formula & symmetry & theory & net magnetization [μB per atom] \\
\hline
BaTl3 & Cmcm & r2SCAN & 0.00 \\